Computed values

YPd6Al in P4/mmm / r²SCAN / lightness (L*): 81 / a* (CIELAB colour): -3 / CIELAB b*: 0.00 / C* value in CIELAB color space: 3
C24H16Cd2N18 in P-1 / r2SCAN+rVV10 / energy above the convex hull: 294 meV/atom / cohesive energy: 5.05 eV atom⁻¹ / theoretical density: 2.06 g/cm^3
Hf3SnO8 in P2, electrons / r2SCAN + spin-orbit coupling / S (600 K, doping 1e+18 cm⁻³): -609 uV/K / S (600 K, doping 1e+19 cm⁻³): -412 uV/K / S (600 K, doping 1e+20 cm⁻³): -222 uV/K / S (600 K, doping 1e+21 cm⁻³): -86 uV/K
P4/mmm TiAl(101) on Fm-3m CaO(100) / r2SCAN+rVV10 / shortest nearest-neighbor distance across the interface: 1.89 Å / interface dipole potential: 2.83 eV
C6H4BrNO in P21/c / r2SCAN+rVV10 shifted to the HSE06 gap / optical absorption edge at 1 μm⁻¹ (direct transitions only): 4.08 eV / computed E_onset − E_g: 0.00 eV / optical absorption edge at 10 μm⁻¹ (direct transitions only): 4.55 eV / optical absorption coefficient for vertical transitions at a wavelength of 589 nm: 0.00 per μm / ideal PCE at 0.5 μm absorber thickness (direct transitions only): 0.0 %
BaLa2FeS5 in I4/mcm, ferromagnetic / HSE / magnetization M: 0.44 μB/atom
In2AlNSb2 in P3m1, at 2 GPa / HSE / computed electronic band gap: 0.00 eV
CsVO2(SeO3) in P21 / r²SCAN / VB1–VB2 splitting: 0.00 eV